Simulation summary

DFT (PBE) predicts that NaPt2Zn3 (P6/mmm) has a net magnetization of 0.0 μ_B/atom. r2SCAN meta-GGA predicts that RhCuH4 (P4/mmm, tetragonal) has a net magnetization of 0.0 μ_B/atom. r2SCAN meta-GGA gives Li4BaSb2 (R-3m, rhombohedral) a net magnetization of 0.0 μ_B/atom. r2SCAN meta-GGA predicts that NaAgSc2S4 (C2/m, monoclinic) has a net magnetization of 0.0 μ_B/atom. rev-vdW-DF2 gives AuClF (I-42d) a net magnetization of 0.0 μ_B/atom. r2SCAN meta-GGA gives CuGaSi2As4 (Pmn21, orthorhombic) a net magnetization of 0.0 μ_B/atom. r2SCAN meta-GGA predicts that TcAs (P213, cubic) has a net magnetization of 0.0 μ_B/atom. r2SCAN meta-GGA predicts that Dy2HgSn2 (P4/mbm) (remark: 4f moments left out) has a net magnetization of 0.0 μ_B/atom. DFT (PBE) gives rubidium tetrafluoroborate (I41/amd, tetragonal) a net magnetization of 0.0 μ_B/atom. HSE06 hybrid DFT predicts that Pb2Cl3F (P42/mcm, tetragonal) has a net magnetization of 0.0 μ_B/atom. r2SCAN+rVV10 gives Gd2Mg8Bi7 (R-3m, rhombohedral) a net magnetization of 0.0 μ_B/atom. r2SCAN meta-GGA gives La2FeCrO6 (P21/c) a net magnetization of 0.2 μ_B/atom. DFT (PBE) predicts that elpasolite Rb2NaFeF6 has a net magnetization of 0.0 μ_B/atom. r2SCAN+rVV10 gives LaSnF7 (Pmmn, orthorhombic) a net magnetization of 0.0 μ_B/atom. r2SCAN meta-GGA predicts that titanium monoboride (R-3m, rhombohedral) has a net magnetization of 0.0 μ_B/atom. r2SCAN+rVV10 gives CdZrF6 (R-3) a net magnetization of 0.0 μ_B/atom. r2SCAN meta-GGA gives Co6PdPt (Pmma) a net magnetization of 1.5 μ_B/atom. r2SCAN meta-GGA predicts that Y4Co4Ga (C2/m, monoclinic) (remark: the magnetic order is undecided) has a net magnetization of 0.4 μ_B/atom. DFT (PBEsol) gives Nb2Au (P4/nmm, tetragonal) a net magnetization of 0.0 μ_B/atom. r2SCAN meta-GGA predicts that K2BaMgPt (P4/nmm, tetragonal) has a net magnetization of 0.0 μ_B/atom. r2SCAN meta-GGA predicts that K4AlGe (P4/nmm, tetragonal) has a net magnetization of 0.0 μ_B/atom. r2SCAN meta-GGA gives PdGeSe (P213, cubic) a net magnetization of 0.0 μ_B/atom. r2SCAN meta-GGA predicts that Sc5NiBi3 (P63/mcm, hexagonal) has a net magnetization of 0.2 μ_B/atom. r2SCAN+rVV10 gives U3ZrSb5 (P63/mcm, hexagonal) a net magnetization of 0.9 μ_B/atom. DFT (PBE) predicts that LuRhGe (Pnma) has a net magnetization of 0.0 μ_B/atom. r2SCAN meta-GGA gives ScNiP (F-43m) a net magnetization of 0.0 μ_B/atom. r2SCAN meta-GGA gives Hf2Ni2Sn (Pm, monoclinic) a net magnetization of 0.0 μ_B/atom. r2SCAN meta-GGA predicts that EuGeO4H2 (I-42d) (remark: the magnetic order is undecided) has a net magnetization of 0.9 μ_B/atom. r2SCAN meta-GGA predicts that Sr2MgIF5 (C2/m, monoclinic) has a net magnetization of 0.0 μ_B/atom. r2SCAN meta-GGA gives lead fluorobromide (P-6m2, hexagonal) a net magnetization of 0.0 μ_B/atom. r2SCAN+rVV10 predicts that K4CuAlTe4 (I222, orthorhombic) has a net magnetization of 0.0 μ_B/atom. r2SCAN meta-GGA gives CaPt2Zn2 (I4/mmm) a net magnetization of 0.0 μ_B/atom.